Computed values

Compound	Space group	Method	Result
RbY(SeO3)2	Pnma	DFT (r2SCAN)	conventional cell volume (Z = 4) 704.8 Å³
RhLaAsF	P4/nmm	hybrid DFT (HSE06)	conventional cell volume (Z = 2) 140.5 Å³
CsCl-type MgLi	-	vdW-DF	conventional cell volume (Z = 1) 41.20 Å³
Al3NiEr3Si2	P-62m	DFT (r2SCAN)	conventional cell volume (9 atoms) 163.7 Å³; volume per atom 18.19 Å³
wurtzite indium(III) antimonide	-	PET-OMat-S (machine-learned potential)	conventional cell volume 146.1 Å³; number of formula units Z 2
RuMoN2	R-3m	WC	conventional cell volume (hexagonal axes) 116.4 Å³; number of atoms in the cell 12
Hf3Fe2Si3	Cmcm	DFT (r2SCAN)	conventional cell volume 492.8 Å³; number of formula units Z 4; volume per atom 15.40 Å³
hafnium orthosilicate	F-43m	revPBE	conventional cell volume (24 atoms) 577.7 Å³; volume per atom 24.07 Å³
PtGeS	Pca21	r2SCAN+rVV10	conventional cell volume (Z = 4) 203.3 Å³
Mn4MgGe3	P4mm	DFT (r2SCAN)	conventional cell volume (24 atoms) 400.1 Å³
Ni2PdCu5	I4/mmm	DFT (r2SCAN)	conventional cell volume (Z = 2) 186.0 Å³; volume per atom 11.62 Å³
germanium monosulfide	F-43m	rev-vdW-DF2	conventional cell volume 222.1 Å³; number of atoms in the cell 8; volume per atom 27.76 Å³
Au3Rb4	I-43d	DFT (r2SCAN)	conventional cell volume 1105 Å³; number of atoms in the cell 28
AuCu7	Fm-3m	DFT (r2SCAN)	conventional cell volume 394.3 Å³; number of formula units Z 4; volume per atom 12.32 Å³
Ni3Ru3WTi	P-4m2	DFT (PBEsol)	conventional cell volume 101.1 Å³; number of formula units Z 1
AuNi2Sb	Fm-3m	BLYP	conventional cell volume (Z = 4) 262.2 Å³; volume per atom 16.39 Å³